First-principles data

## Cd4MgTe5 [Imm2]
PBEsol results
transverse speed of sound in a polycrystal: 1.578 km/s
elastic Debye temperature: 163.0 K

## In2Ga2AlSb5 [I-4m2]
r2SCAN results
transverse speed of sound in a polycrystal: 2.305 km/s
elastic Debye temperature: 241.7 K

## Co4AgRuAl4 [P2/m]
SevenNet-0 (machine-learned potential) results
transverse speed of sound in a polycrystal: 2.302 km/s
elastic Debye temperature: 324.7 K

## CaCd2C3N6 [C2/m]
PET-OMAD-S (machine-learned potential) results
transverse speed of sound in a polycrystal: 2.232 km/s
elastic Debye temperature: 316.3 K